Simulation summary

tetragonal YNi4As2 (P42/mnm, no. 136) / DFT (r2SCAN) / rms thermal displacement of Y atoms parallel to c at 298 K 0.069 angstrom / √⟨u_⊥c²⟩ of Y at 298 K 0.071 angstrom / rms thermal displacement of Ni atoms parallel to c at 298 K 0.077 angstrom / √⟨u_⊥c²⟩ of Ni at 298 K 0.081 angstrom / rms thermal displacement of As atoms parallel to c at 298 K 0.063 angstrom / √⟨u_⊥c²⟩ of As at 298 K 0.072 angstrom
monoclinic CuAgSn4 (C2/c, no. 15) / DFT (r2SCAN) / color coordinate L* 91 / colour parameter a* 0.00 / CIE 1976 b* coordinate 2 / C* value in CIELAB color space 2
cubic antiperovskite Sr3BiN, Bi self-interstitial, defect formation energy minimized over growth conditions / r2SCAN+rVV10 with HSE06 band edges / energy of defect formation with the Fermi level at the gap centre 3.97 eV
tetragonal Rh3P2 (P-4m2, no. 115) / DFT (r2SCAN) / 450 nm reflectance 53 % / 550 nm reflectance 50 % / 633 nm reflectance 48 % / 650 nm reflectance 48 %
trigonal TiSi3C4 (P3m1, no. 156) / hybrid DFT (HSE06) / computed band gap 1.69 eV
rhombohedral HgGa2Se2 (R-3m, no. 166) / r2SCAN+D4 / lowest Γ-point optical vibrational wavenumber 16 cm^-1 / maximum zone-center phonon frequency with LO-TO splitting 312 cm^-1 / highest principal value of the static permittivity tensor ε(0) 9.87
tetragonal Hf2Pt3Zn (P4mm, no. 99) / DFT (r2SCAN) / number of 5d electrons per hafnium atom in filled states 3.1 / Hf 5d-band center vs. EF (occupied states) -3.32 eV / number of 5d electrons per platinum atom in filled states 9.0 / Pt 5d-band center vs. EF (occupied states) -3.73 eV / number of 3d electrons per zinc atom in filled states 9.9 / Zn 3d-band center vs. EF (occupied states) -7.74 eV
rhombohedral LiRuF6 (R-3, no. 148) / HISS / volume per atom 13.6 Å^3/atom
orthorhombic La6Co2Al (Immm, no. 71) / DFT (r2SCAN) / free-carrier plasma frequency 1.93 eV / √⟨v_F²⟩ 2.10 ×10⁵ m/s / electrical resistivity times electron MFP 31.1 ×10⁻¹⁶ Ω m² / ωp,min 1.76 eV / Drude plasma energy (maximum over directions) 2.08 eV / ρλ along the most favorable axis 27.0 ×10⁻¹⁶ Ω m²
rhombohedral SrNi12B6 (R-3m, no. 166) / DFT (r2SCAN) / Re εr at 633 nm wavelength -6.0 / imaginary part of the dielectric function at 633 nm 19
monoclinic In4Se3S2 (P21/m, no. 11) / HSEsol / computed min. direct gap 1.29 eV / density 5.36 g/cc / energy relative to competing phases 65 meV per atom
Sr4As2N (I4/mmm) / r2SCAN+rVV10 / imaginary dielectric function ε2 (interband only) at 0.5 eV 13 / imaginary dielectric function ε2 (interband only) at 0.75 eV 6.5 / imaginary dielectric function ε2 (interband only) at 1 eV 4.6 / imaginary dielectric function ε2 (interband only) at 1.25 eV 2.8 / imaginary dielectric function ε2 (interband only) at 1.5 eV 0.96 / imaginary dielectric function ε2 (interband only) at 2 eV 0.62
Sc5RuIr4 (P4/mmm) / DFT (r2SCAN) / elastic stiffness constant C11 292 GPa / elastic stiffness constant C12 119 GPa / elastic stiffness constant C13 115 GPa / elastic stiffness constant C33 298 GPa / elastic stiffness constant C44 83.2 GPa / elastic stiffness constant C66 83.8 GPa
tetragonal CuInSiS4 (I-4, no. 82), In-on-Si antisite defect / r2SCAN with HSE06 band edges (remark: further charges may be stable) / (-1/0) defect level above the top of the valence band 0.63 eV / (-1/0) defect level below the bottom of the conduction band 2.09 eV
monoclinic CdPuCl6 (C2/m, no. 12) / r2SCAN+rVV10 / electron effective mass 11.00 m_e
Ni3W on amorphous HfO2 / r2SCAN with HSE06 band edges (remark: a learned potential made the glass; doubtful) / hole injection barrier 3.621 eV